| formula | symmetry | theory | result |
|---|---|---|---|
| ThAuTlTe₃ | Cmcm | r2SCAN+rVV10 | valence-band separation Ev1 − Ev2 0.13 eV |
| Al₂Y₂Ge | Cmcm | r2SCAN | theoretical E_gap 0.00 eV |